DFT results

compound, symmetry, method, n(0), ion-clamped dielectric constant, 589 nm refractive index, long-wavelength birefringence, birefringence Δn at 589 nm, V_d
Bi3Mg2Nb3O14, "R-3m, No. 166", r²SCAN shifted to the HSE06 gap, 2.40, 5.77, 2.52, 0.139, 0.179, 15
C22H22N2O6, "P-1, No. 2", r²SCAN+rVV10 shifted to the HSE06 gap, 1.72, 2.96, 1.76, 0.239, 0.265, 29